Calculated properties

## triclinic Fe2As2TeSe in P-1, no. 2
r2SCAN results
energy of mixing from FeAsTe and FeAsSe in the P21/c structure: 18.82 meV/atom